DFT results

rVV10 run on TaWSe2Te2 (P3m1) finished: lowest ω_opt(Γ) (< 0 if imaginary) = 18.16 cm⁻¹
r²SCAN run on AlNb4Ta5 (No. 12) finished: ε′(633 nm) = -11, imaginary part of the dielectric function at 633 nm = 21
r²SCAN run on LiZnPO4·H2O (Pna21), (100) surface, ending in H (out of H2O) over OH (out of H2O), O, Zn and PO finished: filled surface-state position with respect to the VB maximum = 0.52 eV, isotropic part of the surface stress tensor (positive for tension) = -0.2 N/m
r2SCAN with HSE06 band edges run on Ag4SiO4 (silver orthosilicate) (No. 86), P substituting for Si (P_{Si}) (remark: further charges may be stable) finished: ε(+1/0) − E_v = 1.71 eV, E_c − ε(+1/0) = 0.14 eV